[r²SCAN+rVV10] C2H2BrN3Zn (space group No. 14): Pugh's ratio B/G = 2.57, longitudinal acoustic velocity = 2.91 km/s, transverse elastic wave velocity vt = 1.47 km/s, Debye sound velocity vD = 1.65 km/s, ΘD = 201 K, minimal lattice thermal conductivity (k_min) = 0.54 W m⁻¹ K⁻¹
[r2SCAN meta-GGA] Ca3AuAl3Sn2 (space group No. 189) (remark: metallic, and in good metals electrons carry most of the heat): Pugh's ratio B/G = 1.32, longitudinal acoustic velocity = 4.85 km/s, transverse elastic wave velocity vt = 2.98 km/s, Debye sound velocity vD = 3.29 km/s, ΘD = 344 K, minimal lattice thermal conductivity (k_min) = 0.74 W m⁻¹ K⁻¹
[r2SCAN meta-GGA] Ca3Mg2Zn2 (space group C2/m) (remark: metallic, and in good metals electrons carry most of the heat): Pugh's ratio B/G = 2.19, longitudinal acoustic velocity = 4.43 km/s, transverse elastic wave velocity vt = 2.36 km/s, Debye sound velocity vD = 2.64 km/s, ΘD = 262 K, minimal lattice thermal conductivity (k_min) = 0.57 W m⁻¹ K⁻¹
[r2SCAN meta-GGA] BaYMg2Au4 (space group No. 166) (remark: metallic, and in good metals electrons carry most of the heat): Pugh's ratio B/G = 2.56, longitudinal acoustic velocity = 3.14 km/s, transverse elastic wave velocity vt = 1.59 km/s, Debye sound velocity vD = 1.79 km/s, ΘD = 185 K, minimal lattice thermal conductivity (k_min) = 0.42 W m⁻¹ K⁻¹